Calculated properties

At the PBEsol level, PtNiGe2Si2 in R-3m, no. 166 shows a lowest optical phonon at the zone centre (negative if imaginary) of 57.81 cm⁻¹.

At the r2SCAN level, Mg4Au4Cd3Ga intermetallic in P-43m, no. 215 shows a lowest optical phonon at the zone centre (negative if imaginary) of 56.07 cm⁻¹.

At the PBEsol level, BaLaAg2Sn2 in P-3m1 shows a lowest optical phonon at the zone centre (negative if imaginary) of 34.98 cm⁻¹, a resistivity from phonons at 300 K (in the basal plane) of 36.55 μΩ cm, a resistivity from phonons at 300 K (along c) of 94.32 μΩ cm, an electron-phonon coupling constant λ of 0.291 and an electrons' mean free path at 300 K of 9.364 nm.

According to PET-OMat-S (machine-learned potential), the manganese iron germanide MnFeGe2 in P4/mmm, no. 123 has a lowest optical phonon at the zone centre (negative if imaginary) of 127.3 cm⁻¹.

According to PET-MAD-S 1.6 (machine-learned potential), the strontium aluminum gallium germanide SrAlGaGe2 in I-4m2, no. 119 (remark: doubtful: it relaxed to a cell whose proportions differ from the given one's by over 8%) has a lowest optical phonon at the zone centre (negative if imaginary) of 74.45 cm⁻¹.

At the r2SCAN level, AgAl3As2Te2 in P-4m2, no. 115 (biaxial ε∥ = -0.8%, (100) plane) shows a lowest optical phonon at the zone centre (negative if imaginary) of 31.99 cm⁻¹.

At the SG4 level, the barium calcium arsenide BaCaAs2 in P-6m2, no. 187 (+2% uniaxial strain parallel to [1-100]) shows a lowest optical phonon at the zone centre (negative if imaginary) of 90.20 cm⁻¹.

At the HSE06 level, Ag2Zn in I4/mmm (+1.2% biaxial strain in the (100) plane) shows a lowest optical phonon at the zone centre (negative if imaginary) of 84.37 cm⁻¹.